Calculated properties

r²SCAN gives Mg<sub>2</sub>TiGeN<sub>4</sub> in #31 a Ti quadrupolar coupling constant C<sub>Q</sub> (absolute value) of 22.3 MHz, a highest pure quadrupole resonance frequency of titanium of 4.47 MHz, a germanium electric field gradient (V<sub>zz</sub>) of 1.51 ×10²¹ V/m², an EFG asymmetry parameter η at the Ge site of 0.56, a Ge quadrupolar coupling constant C<sub>Q</sub> (absolute value) of 7.14 MHz and a highest pure quadrupole resonance frequency of germanium of 1.16 MHz. r²SCAN gives VNi2Ir8 in C2/m a Ni quadrupolar coupling constant C<sub>Q</sub> (absolute value) of 5.62 MHz and a highest pure quadrupole resonance frequency of nickel of 3.14 MHz. r²SCAN gives intermetallic Mn<sub>3</sub>Ni<sub>4</sub>Ga in #139 a Ga quadrupolar coupling constant C<sub>Q</sub> (absolute value) of 4.63 MHz and a highest pure quadrupole resonance frequency of gallium of 2.31 MHz. r2SCAN+U gives Sr<sub>3</sub>MnSb<sub>2</sub>O<sub>9</sub> in #164 a Sb quadrupolar coupling constant C<sub>Q</sub> (absolute value) of 71.6 MHz and a highest pure quadrupole resonance frequency of antimony of 21.5 MHz. r²SCAN gives cobalt palladium telluride (CoPd<sub>2</sub>Te<sub>4</sub>) in #12 a Pd quadrupolar coupling constant C<sub>Q</sub> (absolute value) of 9.61 MHz and a highest pure quadrupole resonance frequency of palladium of 2.59 MHz. r2SCAN+rVV10 predicts that Cs2SnBr2Cl2 in I4/mmm has a Cl quadrupolar coupling constant C<sub>Q</sub> (absolute value) of 19.0 MHz and a highest pure quadrupole resonance frequency of chlorine of 9.52 MHz. r²SCAN gives K4(O2)6Cl in Im-3 a Cl quadrupolar coupling constant C<sub>Q</sub> (absolute value) of 0.018 MHz, a highest pure quadrupole resonance frequency of chlorine of 0.009 MHz, an oxygen electric field gradient (V<sub>zz</sub>) of 18.4 ×10²¹ V/m², an EFG asymmetry parameter η at the O site of 0.80, an O quadrupolar coupling constant C<sub>Q</sub> (absolute value) of 11.4 MHz and a highest pure quadrupole resonance frequency of oxygen of 3.11 MHz. r²SCAN predicts that MgHf2FeIr2Al2 in P-4m2 has a Hf quadrupolar coupling constant C<sub>Q</sub> (absolute value) of 631 MHz, a highest pure quadrupole resonance frequency of hafnium of 125 MHz, an iron electric field gradient (V<sub>zz</sub>) of -0.81 ×10²¹ V/m², an EFG asymmetry parameter η at the Fe site of 0.00 and an aluminum electric field gradient (V<sub>zz</sub>) of -0.19 ×10²¹ V/m². r²SCAN gives zirconium nickel germanide (ZrNi<sub>6</sub>Ge<sub>6</sub>) in #191 a Ni quadrupolar coupling constant C<sub>Q</sub> (absolute value) of 9.62 MHz and a highest pure quadrupole resonance frequency of nickel of 5.22 MHz. r2SCAN+rVV10 predicts that C<sub>9</sub>H<sub>9</sub>CrNO<sub>7</sub> in #9 has a Cr quadrupolar coupling constant C<sub>Q</sub> (absolute value) of 13.6 MHz and a highest pure quadrupole resonance frequency of chromium of 6.82 MHz. r²SCAN predicts that MoPd9Zn2 in P4/mmm has a Zn quadrupolar coupling constant C<sub>Q</sub> (absolute value) of 0.931 MHz and a highest pure quadrupole resonance frequency of zinc of 0.279 MHz. r2SCAN+U predicts that CsInNpBr6 in P312 has an In quadrupolar coupling constant C<sub>Q</sub> (absolute value) of 29.7 MHz, a highest pure quadrupole resonance frequency of indium of 4.95 MHz, a bromine electric field gradient (V<sub>zz</sub>) of 10.4 ×10²¹ V/m², an EFG asymmetry parameter η at the Br site of 0.72, a Br quadrupolar coupling constant C<sub>Q</sub> (absolute value) of 77.6 MHz and a highest pure quadrupole resonance frequency of bromine of 42.0 MHz. r²SCAN predicts that intermetallic Li<sub>2</sub>CuAl<sub>2</sub> in #166 has a Cu quadrupolar coupling constant C<sub>Q</sub> (absolute value) of 1.54 MHz, a highest pure quadrupole resonance frequency of copper of 0.772 MHz, an aluminum electric field gradient (V<sub>zz</sub>) of 1.28 ×10²¹ V/m², an EFG asymmetry parameter η at the Al site of 0.00, an Al quadrupolar coupling constant C<sub>Q</sub> (absolute value) of 4.55 MHz and a highest pure quadrupole resonance frequency of aluminum of 1.36 MHz. r²SCAN gives nickel aluminum arsenide (Ni<sub>9</sub>AlAs<sub>2</sub>) in #123 an As quadrupolar coupling constant C<sub>Q</sub> (absolute value) of 8.90 MHz and a highest pure quadrupole resonance frequency of arsenic of 4.45 MHz. r2SCAN+rVV10 gives barium magnesium ruthenium phosphide (BaMgRuP) in #129 a Mg quadrupolar coupling constant C<sub>Q</sub> (absolute value) of 2.04 MHz, a highest pure quadrupole resonance frequency of magnesium of 0.611 MHz, a ruthenium electric field gradient (V<sub>zz</sub>) of 4.57 ×10²¹ V/m², an EFG asymmetry parameter η at the Ru site of 0.00, a Ru quadrupolar coupling constant C<sub>Q</sub> (absolute value) of 50.8 MHz and a highest pure quadrupole resonance frequency of ruthenium of 15.2 MHz. r2SCAN+rVV10 predicts that strontium calcium tin nitride (SrCa<sub>2</sub>SnN) in #123 has a N quadrupolar coupling constant C<sub>Q</sub> (absolute value) of 0.131 MHz and a highest pure quadrupole resonance frequency of nitrogen of 0.098 MHz. r2SCAN+U gives thallium silver copper fluoride (Tl<sub>2</sub>AgCuF<sub>8</sub>) in #2 a Cu quadrupolar coupling constant C<sub>Q</sub> (absolute value) of 84.8 MHz and a highest pure quadrupole resonance frequency of copper of 42.7 MHz. r2SCAN+U+rVV10 gives rhombohedral CrCl3 in R-3 a Cl quadrupolar coupling constant C<sub>Q</sub> (absolute value) of 26.0 MHz and a highest pure quadrupole resonance frequency of chlorine of 13.2 MHz. r²SCAN predicts that hafnium nickel arsenide (HfNi<sub>7</sub>As<sub>2</sub>) in #139 has an As quadrupolar coupling constant C<sub>Q</sub> (absolute value) of 18.4 MHz and a highest pure quadrupole resonance frequency of arsenic of 9.19 MHz. r2SCAN+U predicts that monoclinic Na<sub>2</sub>Co<sub>2</sub>TeO<sub>6</sub> has a Co quadrupolar coupling constant C<sub>Q</sub> (absolute value) of 107 MHz, a highest pure quadrupole resonance frequency of cobalt of 23.0 MHz, a tellurium electric field gradient (V<sub>zz</sub>) of 3.78 ×10²¹ V/m² and an EFG asymmetry parameter η at the Te site of 0.35. r2SCAN+rVV10 predicts that C<sub>22</sub>H<sub>16</sub>CoN<sub>14</sub>S<sub>2</sub> in #2 has a S quadrupolar coupling constant C<sub>Q</sub> (absolute value) of 36.0 MHz and a highest pure quadrupole resonance frequency of sulfur of 18.0 MHz. r²SCAN gives SrCuO<sub>2</sub>(O<sub>2</sub>) in #2 a Cu quadrupolar coupling constant C<sub>Q</sub> (absolute value) of 54.6 MHz and a highest pure quadrupole resonance frequency of copper of 29.3 MHz. r²SCAN gives TiO(SO4)·H2O in P212121 a S quadrupolar coupling constant C<sub>Q</sub> (absolute value) of 4.36 MHz and a highest pure quadrupole resonance frequency of sulfur of 2.28 MHz. r²SCAN gives hafnium zirconium niobium nitride (HfZr<sub>2</sub>NbN<sub>4</sub>) in #10 a Nb quadrupolar coupling constant C<sub>Q</sub> (absolute value) of 7.87 MHz and a highest pure quadrupole resonance frequency of niobium of 1.22 MHz.